Computed values

1. tetragonal CsAuO [I4/mmm]: DFT-PBE unit cell volume (Z = 8) 680.4 Å³
2. Sr3Sc2Ag2O5Se2 [I4/mmm]: DFT-PBEsol volume of the conventional unit cell 464.3 Å³, number of formula units Z 2